EuCu2Sn2 [C2/m] by DFT (r2SCAN) (remark: metallic, and in good metals electrons carry most of the heat) -> bulk modulus divided by modulus of rigidity 1.99, longitudinal speed of sound 3.82 km/s, shear-wave speed cs 2.10 km/s, Debye-averaged speed of sound 2.34 km/s, Debye temperature 250 K, theoretical minimum κL 0.58 W m-1 K-1
(NH4)2CrF5·6H2O [P-3c1] by r²SCAN+U+rVV10 -> bulk modulus divided by modulus of rigidity 2.72, longitudinal speed of sound 4.92 km/s, shear-wave speed cs 2.44 km/s, Debye-averaged speed of sound 2.74 km/s, Debye temperature 410 K, theoretical minimum κL 1.4 W m-1 K-1